TiZrSrBaO6 [Pmm2] | rigid-ion Morse (force field) (remark: doubtful) | cell volume 134.9 Å³ | number of formula units Z 1
ZnCu3La2 [Fmmm] | DFT-r2SCAN | cell volume 1018 Å³ | number of formula units Z 8
InAg6 [C2/m] | DFT-HSE06 | cell volume (14 atoms) 255.9 Å³ | volume per atom 18.28 Å³
InCuPdHf [Imm2] | vdW-DF2 | cell volume 148.9 Å³ | number of formula units Z 2 | volume per atom 18.61 Å³
Y4As2Se3 [Immm] | r2SCAN+rVV10 | cell volume 1449 Å³ | number of atoms in the cell 54 | volume per atom 26.84 Å³
rock-salt scandium bismuthide | DFT-PBEsol | cell volume 209.7 Å³ | number of formula units Z 4
InRb3P2 [P-1] | r2SCAN+rVV10 | cell volume 1645 Å³ | number of formula units Z 8 | volume per atom 34.27 Å³
MoNb3Se8 [Pm] | optB86b-vdW | cell volume 256.2 Å³ | number of atoms in the cell 12
BaCu2Te2 [Pnma] | HSE06+D3 | cell volume 487.6 Å³ | number of atoms in the cell 20 | volume per atom 24.38 Å³
α-strontium metatantalate | HSEsol | cell volume 463.3 Å³ | number of formula units Z 4
Mg2NaRbH6 [P4/mmm] | DFT-r2SCAN | cell volume 125.3 Å³ | number of formula units Z 1
GaCoYTe5 [P-1] | r2SCAN+rVV10 | cell volume 962.9 Å³ | number of atoms in the cell 32